First-principles data

2H-MoSe₂ (space group P6₃/mmc) by r²SCAN+rVV10 -> acceptor ionisation energy in the hydrogen-like model 85.1 meV, effective Bohr radius of a hydrogenic acceptor 6.9 angstrom, E_b (hydrogenic donor) 53.4 meV, donor Bohr radius 10.9 angstrom, ε_static (point-charge screening) 12.4
Hg₃CrO₅ (space group P3) by r²SCAN -> acceptor ionisation energy in the hydrogen-like model 165.8 meV, effective Bohr radius of a hydrogenic acceptor 3.3 angstrom, E_b (hydrogenic donor) 99.3 meV, donor Bohr radius 5.2 angstrom, ε_static (point-charge screening) 15.1